chromium triiodide (space group No. 193) / r2SCAN+U+rVV10 (remark: without scattering by spins) / κ_ph,a (300 K, r2SCAN+U BTE): 0.58 W m-1 K-1 / lattice thermal conductivity along the b axis at 300 K (BTE, r2SCAN+U): 0.58 W m-1 K-1 / lattice thermal conductivity along the c axis at 300 K (BTE, r2SCAN+U): 8.83 W m-1 K-1 / average κ_L at 300 K without isotope scattering (r2SCAN+U, phonon BTE): 3.36 W m-1 K-1 / r2SCAN+U Boltzmann-transport lattice thermal conductivity κ_l along the highest-κ direction at 300 K: 8.83 W m-1 K-1
MgMnCl4 (space group No. 166) / r2SCAN+U+rVV10 (remark: without scattering by spins) / κ_ph,a (300 K, r2SCAN+U BTE): 7.12 W m-1 K-1 / lattice thermal conductivity along the b axis at 300 K (BTE, r2SCAN+U): 7.12 W m-1 K-1 / lattice thermal conductivity along the c axis at 300 K (BTE, r2SCAN+U): 0.69 W m-1 K-1 / average κ_L at 300 K without isotope scattering (r2SCAN+U, phonon BTE): 5.04 W m-1 K-1 / r2SCAN+U Boltzmann-transport lattice thermal conductivity κ_l along the highest-κ direction at 300 K: 7.12 W m-1 K-1